Q: What does HSE06 give for the (110) surface of Mg3Au2Zn2 (space group Cmmm) (11.9 Å film)?
A: The WF is 4.3 eV.

Task: estimate the r2SCAN+rVV10 result for RbNaBa5Sc4Sn4 (space group I4mm) (remark: the magnetic order is undecided).
Answer: largest atomic magnetic moment 0.37 μ_B, saturation magnetic polarisation J_s 0.00 T, absolute spin polarisation at the Fermi level 0.00 % and lowest energy among non-FM spin configurations, referenced to FM -1 meV per magnetic atom

Q: What does r2SCAN+rVV10 give for the (110) face of CsRbKAuPb3Sn (space group P2_1/m)?
A: The surface IP is 2.5 eV.

Task: estimate the HSE06 result for LiSrBi (space group Pnma).
Answer: theoretical minimum direct band gap 1.07 eV and bandgap calculated with spin–orbit coupling (SOC) 0.50 eV

Task: estimate the r2SCAN+rVV10 result for Bi2S6O21 (space group P-1).
Answer: ΔE_f -1.4 eV per atom

Q: What does r²SCAN give for the (101) face of tetragonal cadmium diphosphide (CdP-terminated, with P beneath)?
A: The mean of the two principal surface stresses (tension positive) is 0.8 N/m.

Q: What does r2SCAN+rVV10 with HSE06 band edges give for the orthorhombic PdS2(001)/tetragonal Ba4As2O(001) heterojunction?
A: The E_v(PdS2) - E_v(Ba4As2O) is -0.54 eV and the E_c(PdS2) - E_c(Ba4As2O) is -0.77 eV.

Task: estimate the r2SCAN+rVV10 result for hexagonal Mo2GaC(0001)/trigonal SrZn2P2(0001) (remark: this method failed a lab check: work of separation).
Answer: work of separation 2.78 J m⁻²

Task: estimate the r²SCAN result for LiSrGaN2 (space group P2_1/c).
Answer: modulus of rigidity 70 GPa and E-modulus 168 GPa

Task: estimate the r2SCAN+rVV10 result for L12 CuAu3(110)/cubic InP(110) (remark: this method failed a lab check: work of separation).
Answer: work of separation 1.70 J m⁻²

Q: What does r²SCAN give for Zr4RhIr (space group I422)?
A: The elastic constant C11 is 180 GPa, the elastic constant C12 is 169 GPa, the elastic constant C13 is 77.1 GPa, the elastic constant C33 is 187 GPa, the elastic constant C44 is 27.9 GPa and the elastic constant C66 is 20.4 GPa.

Q: What does r²SCAN give for CoSc8Al7F48 (space group R-3)?
A: The ρ_calc is 3.03 g cm⁻³, the energy above the lowest-energy combination of other phases is 3 meV atom⁻¹ and the cohesive energy (E_coh) is 5.59 eV per atom.

Task: estimate the r²SCAN result for Ga2GeAs (space group P-4m2).
Answer: net transport spin polarization along the majority-spin direction 0.00 %, min. plasma freq. over all directions 3.01 eV, largest principal plasma frequency 5.00 eV, product of bulk resistivity and electron mean free path 21.4 10⁻¹⁶ Ω m², ρλ figure of merit along the optimum axis 17.3 10⁻¹⁶ Ω m² and worst-axis ρλ product 40.9 10⁻¹⁶ Ω m²

Q: What does r²SCAN give for Ni2CrSe4 (space group Imma)?
A: The saturation magnetic polarisation J_s is 0.21 T and the P(E_F) is 56 %.

Task: estimate the r²SCAN result for U4Ru7Ge6 (space group Im-3m).
Answer: DOS at the Fermi level (SOC included) 1.05 per eV per atom

Task: estimate the r²SCAN result for Rb2U3TcO12 (space group R-3m).
Answer: magnetic moment 0.2 μB/atom

Q: What does r²SCAN give for BaCaPb (space group Pnma)?
A: The elastic constant C11 is 50.4 GPa, the elastic constant C12 is 14.8 GPa, the elastic constant C13 is 16.3 GPa, the elastic constant C22 is 54.3 GPa, the elastic constant C23 is 20.9 GPa and the elastic constant C33 is 41.4 GPa.

Q: What does PBEsol give for Cs2NaInBr4 (space group P2/m)?
A: The volume is 38 A^3/atom.

Task: estimate the r²SCAN result for BaVSe4 (space group P2_1/c).
Answer: magnetic moment 0.0 μB/atom

Q: What does r2SCAN+rVV10 give for inverse perovskite Pr3InN?
A: The density of states at the Fermi level is 0.35 per eV per atom.

Task: estimate the r2SCAN+rVV10 with HSE06 band edges result for the orthorhombic CaMnO3(010)/HfO2(010) [Pbca] heterojunction.
Answer: E_v(CaMnO3) - E_v(HfO2) 0.578 eV and E_c(CaMnO3) - E_c(HfO2) -3.52 eV

Task: estimate the r²SCAN result for La2NiTiS5 (space group Cmc2_1).
Answer: La 5d contribution to N(E_F) in states per eV per La atom 0.007, La 4f contribution to N(E_F) in states per eV per La atom 0.004, Ni 3d contribution to N(E_F) in states per eV per Ni atom 0.15, Ti 3d contribution to N(E_F) in states per eV per Ti atom 0.085 and S 3p contribution to N(E_F) in states per eV per S atom 0.013

Task: estimate the r²SCAN result for FeCuZn (space group I4mm).
Answer: magnetic moment 0.9 μB/atom

Task: estimate the r²SCAN result for Ba6Sr12Ca (space group R-3).
Answer: magnetic moment 0.0 μB/atom

Task: estimate the HSE06 result for Cu3GaS4 (space group I-42m).
Answer: ρ_calc 4.40 g cm⁻³ and energy above the lowest-energy combination of other phases 85 meV atom⁻¹

Task: estimate the r²SCAN result for Sr2IrSiSe6 (space group P2_1).
Answer: ρ_calc 5.42 g cm⁻³, energy above the lowest-energy combination of other phases 67 meV atom⁻¹ and cohesive energy (E_coh) 4.24 eV per atom

Q: What does r²SCAN give for Sr2Pt2Zn (space group Immm)?
A: The Sr 4d contribution to N(E_F) in states per eV per Sr atom is 0.44, the Pt 5d contribution to N(E_F) in states per eV per Pt atom is 0.16 and the Zn 3d contribution to N(E_F) in states per eV per Zn atom is 0.009.

Q: What does r²SCAN give for MgInAl2 (space group P4mm)?
A: The In 5s contribution to N(E_F) in states per eV per In atom is 0.10, the In 5p contribution to N(E_F) in states per eV per In atom is 0.34 and the Al 3p contribution to N(E_F) in states per eV per Al atom is 0.28.

Q: What does r²SCAN give for TbZnSn (space group P6_3/mmc)?
A: The zinc electric field gradient (V_zz) is 1.37 ×10²¹ V/m², the EFG asymmetry (Zn) is 0.00, the unsigned quadrupole coupling constant (QCC) of Zn is 4.03 MHz, the frequency of the uppermost Zn NQR line is 1.21 MHz, the tin electric field gradient (V_zz) is -4.38 ×10²¹ V/m² and the EFG asymmetry (Sn) is 0.00.

Q: What does r2SCAN with HSE06 band edges give for N on O's site in perovskite YGaO3 (space group Pnma) (site 8d at 0.2 0.55 0.7, in the growth that favours it most)?
A: The energy of defect formation with the Fermi level at the gap centre is 2.25 eV.

Task: estimate the r²SCAN result for Nb3Ga2B4 (space group Immm).
Answer: magnetic moment 0.0 μB/atom

Q: What does r2SCAN with HSE06 band edges give for Nb on W's site in Cu6SnWS8 (space group F-43m)?
A: The number of singly occupied orbitals in the 0 charge state is 1 and the number of singly occupied orbitals in the -1 charge state is 0.00.